DFT results

r²SCAN predicts that tetragonal Au₂PdZn in P4/mmm, No. 123 has a computed band gap E_g of 0.00 eV.
HSE predicts that hexagonal ScAuGe in P6̄2m, No. 189 has a computed band gap E_g of 0.00 eV.